First-principles data

HSE06 without dispersion (on r²SCAN+rVV10's structures) run on Sb2TeS5 in Cmcm, scheme: MBD-FI, parts: layers finished: HSE06 exfoliation energy without dispersion correction = 5.1 meV/Å²
r²SCAN+U+rVV10 run on F3 In1 V1 in C2/m, monoclinic finished: formation energy per atom = -2.45 eV atom⁻¹